Simulation summary

compound & symmetry & functional & result \\
\hline
zircon-type yttrium orthoarsenate & No. 141 & r²SCAN & Y root mean square displacement (1D RMSD) at 298 K 0.066 angstrom; As root mean square displacement (1D RMSD) at 298 K 0.063 angstrom; O root mean square displacement (1D RMSD) at 298 K 0.091 angstrom \\
tetrapalladium sulfide & No. 114 & r²SCAN & Pd root mean square displacement (1D RMSD) at 298 K 0.090 angstrom; S root mean square displacement (1D RMSD) at 298 K 0.087 angstrom \\
Ni2FeTaO6 & R3 & r2SCAN+U & Ni root mean square displacement (1D RMSD) at 298 K 0.066 angstrom; Fe root mean square displacement (1D RMSD) at 298 K 0.064 angstrom; Ta root mean square displacement (1D RMSD) at 298 K 0.056 angstrom; O root mean square displacement (1D RMSD) at 298 K 0.071 angstrom \\
AgCuGeSe3 & Cc & r²SCAN & Ag root mean square displacement (1D RMSD) at 298 K 0.181 angstrom; Cu root mean square displacement (1D RMSD) at 298 K 0.147 angstrom; Ge root mean square displacement (1D RMSD) at 298 K 0.108 angstrom; Se root mean square displacement (1D RMSD) at 298 K 0.122 angstrom \\
Sr$_{5}$Sb$_{3}$ & No. 193 & r2SCAN+rVV10 & Sr root mean square displacement (1D RMSD) at 298 K 0.130 angstrom; Sb root mean square displacement (1D RMSD) at 298 K 0.106 angstrom \\
chromous orthosilicate & No. 70 & r2SCAN+U & Cr root mean square displacement (1D RMSD) at 298 K 0.078 angstrom; Si root mean square displacement (1D RMSD) at 298 K 0.062 angstrom; O root mean square displacement (1D RMSD) at 298 K 0.083 angstrom \\
Heusler FeCo$_{2}$Si & - & r²SCAN & Co root mean square displacement (1D RMSD) at 298 K 0.057 angstrom; Fe root mean square displacement (1D RMSD) at 298 K 0.057 angstrom; Si root mean square displacement (1D RMSD) at 298 K 0.062 angstrom \\
SrInF5 & C2/c & r²SCAN & Sr root mean square displacement (1D RMSD) at 298 K 0.089 angstrom; In root mean square displacement (1D RMSD) at 298 K 0.074 angstrom; F root mean square displacement (1D RMSD) at 298 K 0.102 angstrom \\